DFT results

Task: estimate the DFT-PBEsol result for Ag2CuIn in P3m1.
Answer: mean Fermi velocity ⟨vF⟩ 10.66 10⁵ m/s

Q: What does DFT-PBEsol give for Ni3Ga in I4/mmm (uniaxially strained by +0.75% along [110])?
A: The mean Fermi velocity ⟨vF⟩ is 1.819 10⁵ m/s, the E_strained − E_unstrained is 0.205 meV atom⁻¹ and the stress along the uniaxial loading direction (positive for tension) is 1.128 GPa.

Task: estimate the r2SCAN+rVV10 result for ScSe (scandium monoselenide) in P6_3/mmc (cell parameters taken from ScTe) (remark: doubtful).
Answer: mean Fermi velocity ⟨vF⟩ 2.406 10⁵ m/s

Q: What does vdW-DF3-opt1 give for SrPdGa in P-6m2 (remark: doubtful)?
A: The mean Fermi velocity ⟨vF⟩ is 5.251 10⁵ m/s.

Q: What does DFT (LDA) give for AgB in R-3m (remark: doubtful)?
A: The mean Fermi velocity ⟨vF⟩ is 7.369 10⁵ m/s.

Q: What does DFT-r2SCAN give for ordered LuTe0.5S0.5 in R3m?
A: The mean Fermi velocity ⟨vF⟩ is 3.491 10⁵ m/s.